Computed values

When 1L-TiNBr/1L-W0.25Mo0.75S2 is calculated with r²SCAN+rVV10 with HSE06 band edges (remark: this method failed a lab check: barrier for holes), the ΔE_v (W0.25Mo0.75S2 relative to TiNBr) is 0.801 eV.